Simulation summary

When Ag2ZnSiSe4 (I-4) is calculated with r2SCAN, the NLO coefficient d_powder is 23.5 pm/V, the maximum SHG coefficient d for parallel pump and harmonic polarizations is 32.1 pm/V and the Miller δ is 0.106 pm/V.